DFT results

indium aluminum arsenide (InAl₃As₄) [P4̄3m] by HSE06 => calculated Eg 2.2 eV